C4 Mo1 Zr3 [R3̄m]
functional: r2SCAN
net moment: 0.00 μB per atom